First-principles data

chalcopyrite MgSnSb<sub>2</sub>, Li replacing Mg, at the chemical potential limit most favorable to the defect
functional: r2SCAN+rVV10 with HSE06 band edges
formation energy with Fermi level at valence band top (charge 0): 1.17 eV
formation energy with Fermi level at valence band top (charge -1): 1.19 eV

BaPd<sub>4</sub>F<sub>12</sub> (#229)
functional: r2SCAN
formation energy: -1.9 eV/atom

In<sub>4</sub>As<sub>2</sub>NP (#8)
functional: PET-MAD-S 1.6 (machine-learned potential)
lowest optical phonon at the zone centre (negative if imaginary): 44.86 cm⁻¹

Sc<sub>2</sub>Se<sub>2</sub>S (#70)
functional: HSE06
theoretical least direct gap: 1.55 eV